BeZn4S3Te2 [No. 160]; r²SCAN; unit cell volume (hexagonal axes, Z = 3) 660.8 Å³; volume per atom 22.03 Å³
NH4Ge3O4(BO4) [No. 2]; r²SCAN; unit-cell volume 362.1 Å³; number of atoms in the cell 34
Y3TiO6 [No. 148]; r²SCAN+U; unit cell volume (hexagonal axes) 829.8 Å³; number of formula units Z 6
BaMg6Ga4 [No. 187]; r²SCAN; unit cell volume 244.0 Å³; number of atoms in the cell 11; volume per atom 22.18 Å³
CaHgB4O8 [No. 2]; HSE; unit cell volume (Z = 1) 169.3 Å³
AgGaSeTe [No. 123]; PET-OMAD-S (machine-learned potential); cell volume V 87.94 Å³; number of formula units Z 1
Pd2B [Pnnm]; r²SCAN; volume of the unit cell (Z = 2) 76.08 Å³; volume per atom 12.68 Å³
In6P5Sb [No. 21]; r²SCAN; volume of the unit cell (Z = 2) 652.1 Å³
MnBiSe2I [No. 12]; DFT-LDA; unit-cell volume (Z = 4) 518.5 Å³; volume per atom 25.92 Å³
IrO2 [No. 136]; GGA-PBE; cell volume V (6 atoms) 65.28 Å³
B2 MgY; PET-OMAD-S (machine-learned potential); volume of the unit cell (Z = 1) 53.06 Å³; volume per atom 26.53 Å³
Hf2SnSiO8 [No. 119]; GGA-PBEsol; unit cell volume 285.9 Å³; number of formula units Z 2; volume per atom 11.91 Å³
PbMgSeTe [No. 156]; CHGNet 0.3.0 (machine-learned potential); cell volume (4 atoms) 136.9 Å³
Zr2TiNbGe2 [P-4m2]; MACE-MPA-0 (machine-learned potential); unit cell volume (Z = 1) 110.6 Å³
Ga3PAsSb [P3m1]; PET-OMAD-S (machine-learned potential); unit-cell volume 141.7 Å³; number of atoms in the cell 6
NH4I7 [No. 160]; r²SCAN; unit cell volume (hexagonal axes) 1239 Å³; number of atoms in the cell 36